DFT results

[DFT-HSE06] CsVF3 (cesium vanadium fluoride) (P63/mmc, No. 194): largest atomic moment = 2.22 μB, magnetisation = 0.00 T, lead of parallel spins over the best other order = -116 meV per magnetic atom
[DFT-r2SCAN] Ra3Ir2O9 (R-3c): largest atomic moment = 0.95 μB, magnetisation = 0.00 T, lead of parallel spins over the best other order = -76 meV per magnetic atom